| compound | space group | system | functional | result |
|---|---|---|---|---|
| Re3Ge7 | Cmcm, orthorhombic | - | r2SCAN meta-GGA | plasma frequency 1.36 eV; rms Fermi velocity 2.75 ×10⁵ m/s; resistivity times mean free path 74.6 ×10⁻¹⁶ Ω m²; lowest plasma frequency 0.96 eV; highest plasma frequency 1.87 eV; resistivity times mean free path along best axis 37.9 ×10⁻¹⁶ Ω m² |
| La3Au4 | R-3, rhombohedral | (11-20) slab | r2SCAN meta-GGA | surface energy 0.9 J/m² |
| Zr5CuSn3 | P6_3/mcm, hexagonal | - | r2SCAN meta-GGA | interband ε2 (0.5 eV) 62; interband ε2 (0.75 eV) 23; interband ε2 (1 eV) 21; interband ε2 (1.25 eV) 25; interband ε2 (1.5 eV) 20; interband ε2 (2 eV) 16 |
| Sc6Bi2SbTe3 | C2/m | -3% biaxial strain in the (001) plane | PET-MAD-S 1.6 (machine-learned potential) | energy relative to the unstrained cell 13.63 meV/atom; mean in-plane stress, positive in tension -2.870 GPa |